Simulation summary

## CuAu-ordered Ga2SbAs (space group P-4m2)
PET-OMAD-S (machine-learned potential) results
cell volume V: 102.1 Å³
number of atoms in the cell: 4
volume per atom: 25.53 Å³

## AlInLi2Te4 (space group I-4, No. 82)
r2SCAN+rVV10 results
cell volume V: 499.8 Å³
number of atoms in the cell: 16

## CoNiRhSe4 (space group Cm)
GGA-PBEsol results
cell volume V (14 atoms): 228.5 Å³

## Sc2InN3 (space group Immm)
r2SCAN meta-GGA results
cell volume V: 142.6 Å³
number of atoms in the cell: 12
volume per atom: 11.88 Å³

## Hg8SeTe7 (space group R3m, No. 160)
GGA-PBEsol results
cell volume V (hexagonal axes): 1626 Å³
number of formula units Z: 3

## Ag2ScY3 (space group P4/mmm, No. 123)
GGA-PBEsol results
cell volume V (Z = 1): 147.0 Å³
volume per atom: 24.50 Å³

## MoTa3W2 (space group P3m1, No. 156)
r2SCAN meta-GGA results
cell volume V (6 atoms): 100.4 Å³
volume per atom: 16.74 Å³

## GeO2Sn (space group I4mm, No. 107)
rev-vdW-DF2 results
cell volume V: 516.8 Å³
number of formula units Z: 8

## spinel N4Zr3
SevenNet-l3i5+D3(BJ) (machine-learned potential) results
cell volume V (Z = 8): 766.0 Å³

## AsNb2Ni (space group P21/m, No. 11)
r2SCAN meta-GGA results
cell volume V (Z = 2): 123.0 Å³
volume per atom: 15.37 Å³

## BLaN2 (space group R-3c, No. 167)
HSE06 hybrid DFT results
cell volume V (hexagonal axes, Z = 18): 931.0 Å³
volume per atom: 12.93 Å³

## AgGa2Pd6 (space group Fmmm, No. 69)
r2SCAN meta-GGA results
cell volume V (Z = 4): 537.8 Å³

## Cl6Cs2IrLi (space group P-3m1, No. 164)
r2SCAN+rVV10 results
cell volume V (Z = 1): 260.9 Å³

## CsMnSe2 (space group I-4m2, No. 119)
PET-OMat-S (machine-learned potential) results
cell volume V (Z = 2): 249.4 Å³
volume per atom: 31.18 Å³

## Cu2GeSe2Te2Zn (space group P1, No. 1)
PET-MAD-S 1.6 (machine-learned potential) results
cell volume V: 195.4 Å³
number of atoms in the cell: 8
volume per atom: 24.43 Å³

## OTi (space group P-62m, No. 189)
r2SCAN meta-GGA results
cell volume V: 61.55 Å³
number of formula units Z: 3

## Pd3Po2 (space group R32, No. 155)
r2SCAN meta-GGA results
cell volume V (hexagonal axes, Z = 3): 345.8 Å³

## F14NbSr2Ta (space group Pm, No. 6)
GGA-PBEsol results
cell volume V (18 atoms): 235.7 Å³

## Pd4Sc11Zn9 (space group Cmmm, No. 65)
r2SCAN meta-GGA results
cell volume V (Z = 2): 876.0 Å³
volume per atom: 18.25 Å³

## Al4As2PSb (space group I-42m, No. 121)
HSE06 hybrid DFT results
cell volume V: 378.5 Å³
number of formula units Z: 2

## I4InOW (space group C2/m, No. 12)
r2SCAN+rVV10 results
cell volume V (14 atoms): 425.7 Å³
volume per atom: 30.41 Å³

## Eu2S2SiTe2 (space group P21/m, No. 11)
r2SCAN+rVV10 results
cell volume V (Z = 2): 375.8 Å³

## BiLu3Mo2O12 (space group P2, No. 3)
r2SCAN+U results
cell volume V: 442.1 Å³
number of formula units Z: 2
volume per atom: 12.28 Å³

## In4SSe3 (space group Pm, No. 6)
rVV10 results
cell volume V: 477.2 Å³
number of formula units Z: 2
volume per atom: 29.83 Å³